Calculated properties

TiNbC2 (R-3m, #166)
functional: anisotropic Eliashberg theory in r2SCAN
anisotropic Eliashberg T_c (r2SCAN, with any spin-orbit correction): 5.4 K